Calculated properties

| formula | symmetry | system | theory | remark | result |
|---|---|---|---|---|---|
| Ag2BeSiSe4 | I-4 | Si_Se center | r2SCAN with HSE06 band edges | further charges may be stable | E_ZPL (hole capture, initial charge -1) 1.31 eV; Franck–Condon relaxation energy on hole trapping by the -1 charge state 0.16 eV; average phonon energy ⟨ħω⟩ for hole trapping at a defect of charge -1 40 meV; lower limit on the Huang–Rhys factor for hole capture by a center of charge -1 4.2; classical barrier height Eb for nonradiative h⁺ capture at q = -1 2.00 eV; luminescence band maximum for radiative capture of a hole by the defect with charge -1 1.15 eV |
| sillenite Bi12GeO20 | - | N_O center, crystallographic site 8c, frac. coords. [0.3, 0.3, 0.3] | r2SCAN with HSE06 band edges | further charges may be stable | zero-phonon line energy E_ZPL for capture of an electron by the defect with charge 0 2.57 eV; relaxation energy E_rel (electron capture, initial charge 0) 1.02 eV; avg. phonon energy (e⁻ capture at q = 0) 33 meV; lower bound to the Huang-Rhys S factor for electron capture at a centre in charge state 0 31.2; classical CC-diagram barrier to nonradiative electron trapping by a defect of charge 0 0.58 eV; free-to-bound emission peak (radiative electron capture, initial q = 0) 1.54 eV |